{"formula": "AlB2N3", "sg": "P63mc", "case": "at 4 GPa", "xc": "DD-r2SCANH", "computed lowest direct bandgap [eV]": 7.439}
{"formula": "Mn3Ni", "sg": "I4/mmm", "xc": "PET-OMat-S (machine-learned potential)", "volume per atom [Å³ per atom]": 11.3}
{"formula": "Ba3CeSe7", "sg": "Imm2", "xc": "strained cells' levels (r2SCAN, without spin-orbit coupling)", "deformation potential Ξ of the conduction band [eV]": 0.7}
{"formula": "Sc5TiZn4", "sg": "P4/mmm", "xc": "r²SCAN", "ρλ along the worst axis [×10⁻¹⁶ Ω m²]": 56.9}
{"formula": "LaMoN3", "sg": "C2/c", "xc": "r²SCAN", "mh at 8° to the (100) plane normal [m_e]": 1.6, "effective mass of holes at 8° to the c-axis [m_e]": 3.1, "hole effective mass along b [m_e]": 5.0}
{"formula": "B2 HfPt", "sg": "Pm-3m", "xc": "r²SCAN", "difference in %R between polarizations (λ = 633 nm) [points]": 0, "mean imaginary relative permittivity ε″ due to interband transitions in the 800–2500 nm range": 28.2, "average C_abs/V of a small sphere in water (λ = 700–1350 nm) [μm² per μm³]": 3.8, "average C_abs/V of a small sphere in water (λ = 400–700 nm) [μm² per μm³]": 35.0}
{"formula": "amorphous Hf0.9Si0.1O2/gallium nitride interface", "xc": "dielectric-dependent PBE0", "remark": "a learned potential made the glass", "computed gate dielectric bandgap [eV]": 6.476}
{"formula": "RhZn6", "sg": "C2/c", "case": "(113) surface", "xc": "r2SCAN+rVV10", "γ_surf [J m-2]": 1.29}
{"formula": "HfFeAl", "sg": "P-62m", "xc": "r2SCAN with spin–orbit coupling", "spin-only magnetisation [T]": 0.07}
{"formula": "NaYRuH6", "sg": "F-43m", "case": "Y vacancy", "xc": "r2SCAN with HSE06 band edges", "remark": "further charges may be stable", "zero-phonon transition energy for hole capture by the q = -3 defect [eV]": 2.31, "relaxation energy for hole capture in charge state -3 [eV]": 0.38, "average vibrational quantum for hole capture by a center of charge -3 [meV]": 62, "Huang–Rhys factor S (lower bound, hole capture, q = -3)": 6.1, "classical barrier for nonradiative hole capture in charge state -3 [eV]": 2.44, "luminescence peak if a centre of charge -3 captures a hole radiatively [eV]": 1.93}
{"formula": "HgGeSe", "sg": "P2_1/m", "case": "(100) slab, 3.9 Å thick film", "xc": "HSE06", "computed energy gap [eV]": 1.47}
{"formula": "Zn2GaPN4", "sg": "I-4", "case": "holes", "xc": "HSE06 with spin–orbit coupling", "Seebeck coefficient at 900 K and a carrier concentration of 1e+18 cm⁻³ [μV/K]": 801, "Seebeck coefficient at 900 K and a carrier concentration of 1e+19 cm⁻³ [μV/K]": 603, "Seebeck coefficient at 900 K and a carrier concentration of 1e+20 cm⁻³ [μV/K]": 406, "Seebeck coefficient at 900 K and a carrier concentration of 1e+21 cm⁻³ [μV/K]": 220}
{"formula": "ZrAu2", "sg": "I4/mmm", "case": "with r2SCAN cell and atomic positions", "xc": "RPA", "remark": "from hcp Zr", "heat of formation [eV/atom]": -0.59}
{"formula": "Ca3GaN3", "sg": "P6_3/m", "xc": "r2SCAN with spin–orbit coupling", "remark": "The undoped crystal's own electrons and holes change the coefficient by 10 μV/K or more up to 10¹⁸ per cm³ at 900 K, and the second set's often at heavier doping and lower temperature too. Those values hang on the gap, and on giving electrons and holes the same relaxation time. r2SCAN usually makes a gap too narrow. HSE06 gives these bands a gap of 1.86 eV", "Seebeck coefficient Sa of the undoped material at 900 K [μV/K]": -662, "undoped thermopower at 900 K with ∇T along c [μV/K]": -272}
{"formula": "TmMoO4F", "sg": "C2/m", "case": "Mo on Tm's site", "xc": "r2SCAN with HSE06 band edges", "remark": "further charges may be stable", "PL band width W(300 K) for electron capture by the +2 state [eV]": 0.63}
{"formula": "K2SnO2", "sg": "P2_12_12_1", "case": "at a temperature of 300 K", "xc": "r²SCAN", "upper cut-off frequency enclosing 50% of the integrated spectral thermal conductivity κ(ω) for 100 nm grains [1/cm]": 41, "upper cut-off frequency enclosing 90% of the integrated spectral thermal conductivity κ(ω) for 100 nm grains [1/cm]": 202}
{"formula": "Sc2HfTiRu2Co2", "sg": "P4mm", "case": "(1,1) superlattice", "xc": "TM", "density of states within about 0.4 eV of the Fermi energy [states/eV per atom]": 0.399, "electron spin polarization in an energy window around EF [%]": 30.46, "largest local magnetic moment (spin contribution) [Bohr magnetons]": 0.832}
{"formula": "La4Rh2Au5", "sg": "P2/m", "xc": "r²SCAN", "⟨ε2^inter⟩ (800–2500 nm)": 34}
{"formula": "AuInF6", "sg": "P41212", "xc": "r²SCAN", "me* [m_e]": 32.00}
{"formula": "AgAuS2", "sg": "C2/m", "xc": "LDA", "minimum optical phonon frequency ω_min at the Γ point (imaginary modes negative) [1/cm]": 59.97}
{"formula": "Pt3In2Bi", "sg": "Cmcm", "xc": "r²SCAN", "plasma frequency ωp [eV]": 4.99, "rms Fermi velocity ⟨v_F²⟩^(1/2) [×10⁵ m/s]": 7.48, "product of resistivity and mean free path [×10⁻¹⁶ Ω m²]": 15.9, "min. plasma freq. [eV]": 4.57, "largest intraband plasma frequency [eV]": 5.29, "resistivity × MFP along the best axis [×10⁻¹⁶ Ω m²]": 14.4}
{"formula": "RbO(011)/silicon(100) interface, coincidence cell 3", "xc": "r2SCAN+rVV10 with HSE06 band edges", "VBO (RbO relative to Si) [eV]": -0.425, "CBO (RbO relative to Si) [eV]": 1.96}
{"formula": "SrInAlTe4", "case": "slab model of the (100) surface, slab thickness of about 12 Å, indexed in the ordered cell, Te atoms nearest the surface replaced with Se", "xc": "r²SCAN", "computed lowest direct bandgap [eV]": 1.870}
{"formula": "BaLa2Ag2In2", "sg": "R-3m", "xc": "r²SCAN", "400–700 nm absorption cross section per volume of a sphere in water in the small-particle limit [μm²/μm³]": 20, "700–1350 nm absorption cross section per volume of a sphere in water in the small-particle limit [μm²/μm³]": 5.0}
{"formula": "Ni8GeSi7", "sg": "P-1", "case": "at a temperature of 600 K", "xc": "r²SCAN", "remark": "metallic, and in good metals electrons carry most of the heat; the lattice part leaves out scattering by electrons, so may be too high", "κ_lat [W/(m·K)]": 3.8, "κ_lat without phonon-isotope scattering [W/(m·K)]": 3.8, "κL at 100 nm grain size [W/(m·K)]": 3.1, "phonon thermal diffusivity [mm²/s]": 1.1, "isochoric heat capacity per unit volume [MJ/(m³ K)]": 3.32, "heat-capacity-weighted phonon–phonon linewidth in per cent of frequency": 2.4}
{"formula": "KNa2SbSeS3", "sg": "Cm", "xc": "HSE06", "computed lowest direct bandgap [eV]": 3.022}
{"formula": "wurtz-stannite Cu2CdSiSe4", "xc": "r²SCAN", "energy offset between the first and second valence bands [eV]": 0.04}
{"formula": "CdMn2ZrO6", "sg": "R3", "xc": "MACE-MPA-0 (machine-learned potential)", "minimum optical phonon frequency ω_min at the Γ point (imaginary modes negative) [1/cm]": 112.1}
{"formula": "Cs2CdF5", "sg": "P4/mmm", "xc": "r²SCAN", "average Bader charge of Cs [e]": 0.93, "average Bader charge of Cd [e]": 1.63, "average Bader charge of F [e]": -0.70}
{"formula": "ilmenite-type CuVO3", "sg": "R-3", "case": "fluorine at the oxygen position, at the allowed chemical potentials that minimize its formation energy", "xc": "r2SCAN with HSE06 band edges", "remark": "further charges may be stable", "formation energy at the VBM for charge state +1 [eV]": -0.38}
{"formula": "Zn4O3S", "sg": "I-42m", "case": "at a temperature of 300 K", "xc": "r²SCAN", "median mean free path of heat-carrying phonons [nm]": 170, "median vg (heat carriers) [km s⁻¹]": 3.0, "median relaxation time τ of the heat carriers [ps]": 50}
{"formula": "Sr6MgGa2", "sg": "Immm", "xc": "r²SCAN", "Sr 4d PDOS at EF (states/eV/Sr atom)": 0.57, "Ga 4s PDOS at EF (states/eV/Ga atom)": 0.009, "Ga 4p PDOS at EF (states/eV/Ga atom)": 0.69}